Calculated properties

According to r2SCAN+rVV10 with HSE06 band edges, the point defect O_{F} in SrSb2F12 (space group P-1, triclinic) (site 2i at 0.44 0.79 0.09) has a (0/-1) defect level above the top of the valence band of 4.17 eV and a (0/-1) defect level below the bottom of the conduction band of 3.08 eV.
According to r2SCAN+rVV10 with HSE06 band edges, C on Sb's site in CdGaSbS (space group R3m) has a (0/-1) defect level above the top of the valence band of 0.03 eV and a (0/-1) defect level below the bottom of the conduction band of 0.88 eV.
According to HSE, a V_{O}-V_{O} pair in HfO2 (space group Pca21, orthorhombic) has a (+4/+2) defect level above the top of the valence band of 3.67 eV, a (+4/+2) defect level below the bottom of the conduction band of 2.41 eV, a (+2/+1) defect level above the top of the valence band of 3.73 eV, a (+2/+1) defect level below the bottom of the conduction band of 2.35 eV, a (+1/0) defect level above the top of the valence band of 3.93 eV and a (+1/0) defect level below the bottom of the conduction band of 2.16 eV.
According to HSE, Te on Al's site in amorphous LaAlO3 (mean over sites) (remark: this method failed its lab check; a learned potential made the glass) has a (+3/+2) defect level above the top of the valence band of 2.23 eV, a (+3/+2) defect level below the bottom of the conduction band of 3.04 eV, a (+2/+1) defect level above the top of the valence band of 0.99 eV, a (+2/+1) defect level below the bottom of the conduction band of 4.28 eV, a (+1/0) defect level above the top of the valence band of 3.61 eV and a (+1/0) defect level below the bottom of the conduction band of 1.66 eV.